First-principles data

Task: estimate the r2SCAN result for rubidium gold telluride (RbAu$_3$Te$_2$) in P-3m1.
Answer: unit-cell volume (Z = 1) 204.6 Å³

Q: What does PBE give for tin silicide (SnSi$_2$) in P3m1?
A: The unit-cell volume is 151.9 Å³ and the number of atoms in the cell is 6.